DFT results

r²SCAN+rVV10 shifted to the HSE06 gap predicts that Mg$_3$K$_2$Br$_8$ (C2/m) has an absorption threshold for vertical transitions at α = 1 μm⁻¹ of 5.36 eV, a calculated absorption threshold measured from the band-gap energy of 0.09 eV, an absorption threshold for vertical transitions at α = 10 μm⁻¹ of 6.34 eV, an α$_{dir}$(589 nm) of 0.00 per μm and an ideal solar cell efficiency for a 0.5 μm thick absorber with direct absorption only of 0.0 %.